Calculated properties

Q: What does a dielectric-dependent hybrid with spin–orbit coupling give for the BiScO3/BiYO3 heterojunction on LaInO3(001)?
A: The valence band offset Ev(first layer) − Ev(second layer) is -0.343 eV, the calculated Eg(first layer) is 3.42 eV and the calculated Eg(second layer) is 3.60 eV.

Q: What does a dielectric-dependent hybrid with spin–orbit coupling give for the KSbO3/LaSc0.25Al0.75O3 heterojunction on NdGaO3(001)?
A: The valence band offset Ev(first layer) − Ev(second layer) is -0.602 eV, the calculated Eg(first layer) is 1.944 eV and the calculated Eg(second layer) is 5.977 eV.

Q: What does HSE06 with spin–orbit coupling give for AlN/Al0.75Ga0.25N on AlN(0001) (remark: this method failed a lab check: barrier for holes)?
A: The valence band offset Ev(first layer) − Ev(second layer) is -0.127 eV.

Q: What does a dielectric-dependent hybrid with spin–orbit coupling give for the BaSnO3/LaLuO3 heterojunction on LaLuO3(001)?
A: The valence band offset Ev(first layer) − Ev(second layer) is -0.767 eV, the calculated Eg(first layer) is 2.752 eV and the calculated Eg(second layer) is 6.562 eV.

Task: estimate the a dielectric-dependent hybrid with spin–orbit coupling result for the PbSn0.75Zr0.25O3/CaSnO3 heterojunction on NdScO3(001).
Answer: valence band offset Ev(first layer) − Ev(second layer) 1.217 eV, calculated Eg(first layer) 3.371 eV and calculated Eg(second layer) 4.693 eV

Task: estimate the HSE06 with spin–orbit coupling result for Al0.125Ga0.875N/Al0.25Ga0.75N on GaN(0001) (remark: this method failed a lab check: barrier for holes).
Answer: valence band offset Ev(first layer) − Ev(second layer) 0.076 eV

Task: estimate the a dielectric-dependent hybrid with spin–orbit coupling result for PbTiO3/CaHf0.25Sn0.75O3 on LSAT(001).
Answer: valence band offset Ev(first layer) − Ev(second layer) 1.94 eV, calculated Eg(first layer) 2.30 eV and calculated Eg(second layer) 6.00 eV

Task: estimate the a dielectric-dependent hybrid with spin–orbit coupling result for the AgSbO3/Na0.5K0.5NbO3 heterojunction on SrTiO3(001).
Answer: valence band offset Ev(first layer) − Ev(second layer) 0.700 eV, calculated Eg(first layer) 0.999 eV and calculated Eg(second layer) 3.110 eV

Q: What does a dielectric-dependent hybrid with spin–orbit coupling give for β-Al0.75In0.5Ga0.75O3/β-Al0.75Ga1.25O3 on β-Ga2O3(−201) (remark: this method failed a lab check: barrier for holes)?
A: The valence band offset Ev(first layer) − Ev(second layer) is 0.403 eV.

Q: What does HSE06 with spin–orbit coupling give for ZnS0.5Te0.5/In0.25Al0.75P on GaAs0.71P0.29(110)?
A: The valence band offset Ev(first layer) − Ev(second layer) is 0.388 eV, the calculated Eg(first layer) is 2.21 eV and the calculated Eg(second layer) is 2.20 eV.

Task: estimate the HSE06 with spin–orbit coupling result for Al0.375Ga0.625N/GaN on GaN(0001) (remark: this method failed a lab check: barrier for holes).
Answer: valence band offset Ev(first layer) − Ev(second layer) -0.236 eV

Q: What does HSE06 with spin–orbit coupling give for the Ge/Zn0.5625Hg0.4375S heterojunction on GaAs(110)?
A: The valence band offset Ev(first layer) − Ev(second layer) is 1.521 eV, the calculated Eg(first layer) is 0.711 eV and the calculated Eg(second layer) is 1.693 eV.

Task: estimate the HSE06 with spin–orbit coupling result for the Ga0.5Al0.5N/In0.0625Al0.375Ga0.5625N heterojunction on GaN(0001) (remark: this method failed a lab check: barrier for holes).
Answer: valence band offset Ev(first layer) − Ev(second layer) -0.130 eV

Task: estimate the a dielectric-dependent hybrid with spin–orbit coupling result for the LaSc0.5Ga0.5O3/KNbO3 heterojunction on SrSnO3(001).
Answer: valence band offset Ev(first layer) − Ev(second layer) -0.191 eV, calculated Eg(first layer) 6.402 eV and calculated Eg(second layer) 2.796 eV

Q: What does a dielectric-dependent hybrid with spin–orbit coupling give for β-In0.5Ga1.5O3/β-Al0.25In0.25Ga1.5O3 on β-Al0.25In0.25Ga1.5O3(−201) (remark: this method failed a lab check: barrier for holes)?
A: The valence band offset Ev(first layer) − Ev(second layer) is 0.157 eV.

Task: estimate the HSE06 with spin–orbit coupling result for the Ge/Al0.6875Ga0.3125P0.8125Sb0.1875 heterojunction on Ge(110).
Answer: valence band offset Ev(first layer) − Ev(second layer) 1.001 eV, calculated Eg(first layer) 0.716 eV and calculated Eg(second layer) 1.668 eV

Task: estimate the HSE06 with spin–orbit coupling result for the Ge/In0.1875Ga0.8125As0.0625P0.9375 heterojunction on Ge(110).
Answer: valence band offset Ev(first layer) − Ev(second layer) 0.906 eV, calculated Eg(first layer) 0.716 eV and calculated Eg(second layer) 1.848 eV

Q: What does a dielectric-dependent hybrid with spin–orbit coupling give for La0.5Bi0.5GaO3/YScO3 on La0.5Bi0.5GaO3(001)?
A: The valence band offset Ev(first layer) − Ev(second layer) is 0.674 eV, the calculated Eg(first layer) is 4.082 eV and the calculated Eg(second layer) is 6.870 eV.

Q: What does a dielectric-dependent hybrid with spin–orbit coupling give for the Ag0.5Na0.5NbO3/YScO3 heterojunction on SrTiO3(001)?
A: The valence band offset Ev(first layer) − Ev(second layer) is 0.744 eV, the calculated Eg(first layer) is 2.49 eV and the calculated Eg(second layer) is 6.84 eV.

Task: estimate the HSE06 with spin–orbit coupling result for the ZnO/Zn0.8125Mg0.1875O heterojunction on GaN(10−10) (remark: this method failed a lab check: barrier for holes).
Answer: valence band offset Ev(first layer) − Ev(second layer) 0.139 eV

Task: estimate the a dielectric-dependent hybrid with spin–orbit coupling result for PbTi0.25Ge0.75O3/NaSbO3 on SrTiO3(001).
Answer: valence band offset Ev(first layer) − Ev(second layer) 1.76 eV, calculated Eg(first layer) 2.62 eV and calculated Eg(second layer) 3.31 eV

Task: estimate the HSE06 with spin–orbit coupling result for the GaP0.375As0.625/ZnSe0.9375S0.0625 heterojunction on Ge(110).
Answer: valence band offset Ev(first layer) − Ev(second layer) 0.856 eV, calculated Eg(first layer) 1.552 eV and calculated Eg(second layer) 2.328 eV

Q: What does a dielectric-dependent hybrid with spin–orbit coupling give for KTaO3/BiScO3 on BiScO3(001)?
A: The valence band offset Ev(first layer) − Ev(second layer) is -0.705 eV, the calculated Eg(first layer) is 3.691 eV and the calculated Eg(second layer) is 3.488 eV.

Q: What does a dielectric-dependent hybrid with spin–orbit coupling give for the β-Ga1.25Al0.75O3/β-Al1.25In0.25Ga0.5O3 heterojunction on β-Ga1.25Al0.75O3(−201) (remark: this method failed a lab check: barrier for holes)?
A: The valence band offset Ev(first layer) − Ev(second layer) is -0.048 eV.

Task: estimate the a dielectric-dependent hybrid with spin–orbit coupling result for β-Al0.75Ga1.25O3/β-Al0.75In0.25GaO3 on β-Al0.75In0.25GaO3(001) (remark: this method failed a lab check: barrier for holes).
Answer: valence band offset Ev(first layer) − Ev(second layer) -0.010 eV

Task: estimate the a dielectric-dependent hybrid with spin–orbit coupling result for Na0.5Ag0.5NbO3/K0.5Na0.5SbO3 on Na0.5Ag0.5NbO3(001).
Answer: valence band offset Ev(first layer) − Ev(second layer) 1.350 eV, calculated Eg(first layer) 2.486 eV and calculated Eg(second layer) 2.544 eV

Task: estimate the HSE06 with spin–orbit coupling result for In0.375Al0.3125Ga0.3125P/Al0.1875Ga0.8125As0.375P0.625 on GaAs(001).
Answer: valence band offset Ev(first layer) − Ev(second layer) -0.360 eV, calculated Eg(first layer) 2.097 eV and calculated Eg(second layer) 1.756 eV

Q: What does HSE06 with spin–orbit coupling give for GaAs0.125Sb0.875/Al0.3125Ga0.6875As0.25Sb0.75 on AlAs0.25Sb0.75(001)?
A: The valence band offset Ev(first layer) − Ev(second layer) is 0.186 eV and the calculated Eg(first layer) is 0.581 eV.

Q: What does a dielectric-dependent hybrid with spin–orbit coupling give for AgTaO3/BiScO3 on NdScO3(001)?
A: The valence band offset Ev(first layer) − Ev(second layer) is -0.077 eV, the calculated Eg(first layer) is 3.193 eV and the calculated Eg(second layer) is 3.494 eV.

Q: What does a dielectric-dependent hybrid with spin–orbit coupling give for the β-Ga0.75Al1.25O3/β-Ga2O3 heterojunction on β-Ga0.75Al1.25O3(010) (remark: this method failed a lab check: barrier for holes)?
A: The valence band offset Ev(first layer) − Ev(second layer) is -0.0649 eV.

Task: estimate the HSE06 with spin–orbit coupling result for the GaN/In0.125Al0.8125Ga0.0625N heterojunction on GaN(10−10) (remark: this method failed a lab check: barrier for holes).
Answer: valence band offset Ev(first layer) − Ev(second layer) 0.395 eV

Task: estimate the a dielectric-dependent hybrid with spin–orbit coupling result for the SrZrO3/PbHfO3 heterojunction on PbHfO3(001).
Answer: valence band offset Ev(first layer) − Ev(second layer) -1.219 eV, calculated Eg(first layer) 5.925 eV and calculated Eg(second layer) 3.484 eV